DFT results

Sn2VCl6 (P21/c) | HSE06 hybrid DFT | calculated band gap E_g: 2.91 eV